First-principles data

Ca4RuSi (P4/nmm)
functional: GGA-PBEsol
shear modulus: 20 GPa
Young's modulus: 48 GPa